DFT (r2SCAN) gives the Y-Mg-Pt compound YMg$_{2}$Pt$_{2}$ (space group Cmc2$_{1}$) a volume of 20.2 Å³ per atom.